MACE-MPA-0 (machine-learned potential) predicts that Ca₃Sc₄O₉ [R3, No. 146] has a volume of the conventional unit cell (hexagonal axes, 48 atoms) of 638.2 Å³ and a volume per atom of 13.30 Å³. DFT (PBE) gives TiVMoSi₆ [P2, No. 3] a cell volume V (Z = 1) of 121.5 Å³. r2SCAN meta-GGA gives SnSb2 [P-3m1] a volume of the unit cell of 87.06 Å³ and a number of atoms in the cell of 3. r²SCAN+D3(BJ) predicts that zeta-Fe2N-type CV₂ has a cell volume V (12 atoms) of 127.7 Å³. BEEF-vdW gives Pt₅PdZn₄ [P4/mmm, No. 123] a unit-cell volume of 151.0 Å³ and a number of atoms in the cell of 10. PET-OMAD-S (machine-learned potential) predicts that TiSiO4 [P21/c] has a cell volume (Z = 2) of 108.3 Å³ and a volume per atom of 9.026 Å³. r²SCAN+D3(BJ) predicts that MgNaAgSnS₄ [I-4, No. 82] has a volume of the unit cell (16 atoms) of 391.1 Å³. DFT-LDA gives As₂S₂Se [R-3m, No. 166] a conventional cell volume (hexagonal axes, 15 atoms) of 305.4 Å³. rev-vdW-DF2 predicts that TaAs [I41md] has a unit cell volume of 140.2 Å³ and a number of atoms in the cell of 8. r2SCAN meta-GGA predicts that LaC [P-1, No. 2] has a unit-cell volume (4 atoms) of 101.1 Å³. PET-OMat-S (machine-learned potential) gives In₂GaBAlSb₅ [C2, No. 5] a volume of the unit cell (Z = 4) of 1190 Å³ and a volume per atom of 29.76 Å³. HSE06 hybrid DFT predicts that VIr₂Zn [P4/mmm, No. 123] has a unit cell volume (4 atoms) of 54.75 Å³. MACE-MPA-0 (machine-learned potential) predicts that RuPd4CoSi3 [Amm2] has a volume of the conventional unit cell of 245.9 Å³ and a number of atoms in the cell of 18. DFT (PBEsol) predicts that Pb₃HgSSe₃ [Pm, No. 6] has a cell volume V of 257.7 Å³, a number of atoms in the cell of 8 and a volume per atom of 32.21 Å³. PET-MAD-S 1.6 (machine-learned potential) gives VWN₂ [Imm2, No. 44] a unit cell volume of 75.00 Å³, a number of formula units Z of 2 and a volume per atom of 9.375 Å³. r²SCAN+rVV10 gives PtIr₃GeSi₃ [Pm, No. 6] a unit cell volume (8 atoms) of 117.2 Å³.